Calculated properties

Task: estimate the r2SCAN+U+rVV10 result for trigonal MoSrKCl₆ [P-31c, No. 163].
Answer: principal component of the electric field gradient at the potassium site 0.149 ×10²¹ V/m², quadrupole asymmetry parameter for potassium 0.00, magnitude of e²qQ/h at the K site 0.217 MHz, K NQR frequency ν_NQR (highest line) 0.108 MHz, principal component of the electric field gradient at the strontium site 3.66 ×10²¹ V/m² and quadrupole asymmetry parameter for strontium 0.00